{"compound": "TiTa2SnC4", "space_group": "R3m", "method": "PBEsol+DMFT", "γ [mJ/(mol K²)]": 1.824}
{"compound": "PdTa4", "space_group": "#87", "system": "under an applied pressure of 2.5 GPa", "method": "PBEsol+DMFT", "γ [mJ/(mol K²)]": 11.700}
{"compound": "CrRh2", "space_group": "Cmcm", "method": "PBEsol+DMFT", "γ [mJ/(mol K²)]": 7.800}
{"compound": "Ga3Li2Ru", "space_group": "#166", "method": "PBEsol+DMFT", "γ [mJ/(mol K²)]": 5.766}
{"compound": "CNNbV", "space_group": "#12", "system": "under an applied pressure of 9 GPa", "method": "PBEsol+DMFT", "γ [mJ/(mol K²)]": 4.288}
{"compound": "YRu2GeP", "space_group": "I4mm", "method": "PBEsol+DMFT", "γ [mJ/(mol K²)]": 4.055}
{"compound": "IrNbTa2W", "space_group": "#42", "method": "PBEsol+DMFT", "γ [mJ/(mol K²)]": 6.795}
{"compound": "Hf2Ni4P4Zr", "space_group": "#121", "method": "PBEsol+DMFT", "γ [mJ/(mol K²)]": 6.51}
{"compound": "C4NbW3", "space_group": "#42", "method": "PBEsol+DMFT", "γ [mJ/(mol K²)]": 6.168}
{"compound": "MgNbPt2", "space_group": "#65", "method": "PBEsol+DMFT", "γ [mJ/(mol K²)]": 3.940}
{"compound": "CoIr2Pt", "space_group": "#160", "method": "PBEsol+DMFT", "γ [mJ/(mol K²)]": 25.688}
{"compound": "CFeSc2Zn", "space_group": "#12", "method": "PBEsol+DMFT", "γ [mJ/(mol K²)]": 3.700}
{"compound": "C6CrSi4Zr", "space_group": "#25", "method": "PBEsol+DMFT", "γ [mJ/(mol K²)]": 9.66}
{"compound": "AlFeMn", "space_group": "#42", "method": "PBEsol+DMFT", "γ [mJ/(mol K²)]": 10.488}
{"compound": "C6Si2VW3", "space_group": "#156", "system": "under an applied pressure of 5 GPa", "method": "PBEsol+DMFT", "γ [mJ/(mol K²)]": 20.72}
{"compound": "Bi2MgNi2Y", "space_group": "#164", "method": "PBEsol+DMFT", "γ [mJ/(mol K²)]": 7.716}